Calculated properties

| crystal | symmetry | method | remark | result |
|---|---|---|---|---|
| Ba5Bi3 | P63/mcm | r²SCAN+rVV10 | - | percent change in lattice parameter a per 1% change in volume 0.21; relative change in cell parameter c (%) for a relative volume change of 1% 0.59 |
| Be₂Si₂AsP₃ | C2, no. 5 | r2SCAN meta-GGA | - | percent change in lattice parameter a per 1% change in volume 0.33; Δb/b (%) per 1% ΔV/V 0.33; relative change in cell parameter c (%) for a relative volume change of 1% 0.34 |
| NiCaSi₂ | Cmcm, no. 63 | r2SCAN meta-GGA | - | percent change in lattice parameter a per 1% change in volume 0.47; Δb/b (%) per 1% ΔV/V 0.23; relative change in cell parameter c (%) for a relative volume change of 1% 0.30 |
| Fe2P-type dimanganese phosphide | P6̄2m, no. 189 | r2SCAN meta-GGA | In frozen waves, with the same functional and other k-points, the mode nearest to the one at 317 cm⁻¹ lies at 330, so that frequency is doubtful | percent change in lattice parameter a per 1% change in volume 0.28; relative change in cell parameter c (%) for a relative volume change of 1% 0.44 |
| MgZnO2 | R-3m | r2SCAN meta-GGA | - | percent change in lattice parameter a per 1% change in volume 0.34; relative change in cell parameter c (%) for a relative volume change of 1% 0.33 |
| Sc9Al3N2 | P-3m1 | r2SCAN meta-GGA | - | percent change in lattice parameter a per 1% change in volume 0.33; relative change in cell parameter c (%) for a relative volume change of 1% 0.33 |
| Fe2Mo3O8 | Cmc21 | r²SCAN+U | In frozen waves, with the same functional and other k-points, the mode nearest to the one at 86 cm⁻¹ lies at 97, so that frequency is doubtful | percent change in lattice parameter a per 1% change in volume 0.25; Δb/b (%) per 1% ΔV/V 0.24; relative change in cell parameter c (%) for a relative volume change of 1% 0.50 |
| DyCo6Ge6 | P6/mmm | r2SCAN meta-GGA | - | percent change in lattice parameter a per 1% change in volume 0.38; relative change in cell parameter c (%) for a relative volume change of 1% 0.24 |
| monoclinic NiP2 | C2/c | r2SCAN meta-GGA | - | percent change in lattice parameter a per 1% change in volume 0.64; Δb/b (%) per 1% ΔV/V 0.12; relative change in cell parameter c (%) for a relative volume change of 1% 0.16 |
| Sc3O | P6322 | r2SCAN meta-GGA | - | percent change in lattice parameter a per 1% change in volume 0.34; relative change in cell parameter c (%) for a relative volume change of 1% 0.31 |
| Al₂SiTe | I4̄2d, no. 122 | r²SCAN+rVV10 | - | percent change in lattice parameter a per 1% change in volume 0.35; relative change in cell parameter c (%) for a relative volume change of 1% 0.31 |
| Al₂Cu₂Se₃S | C2, no. 5 | r2SCAN meta-GGA | - | percent change in lattice parameter a per 1% change in volume 0.31; Δb/b (%) per 1% ΔV/V 0.35; relative change in cell parameter c (%) for a relative volume change of 1% 0.35 |